DFT results

formula	symmetry	system	method	remark	result	measured
Fe₃ZrB₂	P6/mmm, hexagonal	-	r2SCAN	-	compression modulus 188 GPa	-
rutile VO2	P42/mnm	(001) surface, 5.6 Å film	PBEsol	-	calculated energy gap 0.00 eV	bulk VO2 (phase not stated): optical gap = 0.6 eV (threshold of d-d transitions, semiconducting phase, optical absorption)
Se-Si glass (48 at.% Si, balance Se)	-	-	r2SCAN+rVV10	a learned potential made the glass	material density 3.233 g cm⁻³; modulus of elasticity in tension 29.018 GPa; average coordination number 2.960; average bond length d_avg 2.317 Å; formation energy -0.259 eV atom⁻¹	-
TaLaN₂	R3̄m, rhombohedral	-	r2SCAN	-	unscreened Drude plasma frequency ħω_p 5.50 eV; smallest principal value of unscreened ħω_p 4.78 eV; ħω of the lowest plasmon 2.73 eV; transparency window width above the plasmon energy 0.15 eV; quasi-static Q_LSPR (−ε1/ε2) at 633 nm 1.3; solar absorptance αs (opaque) 32 %	-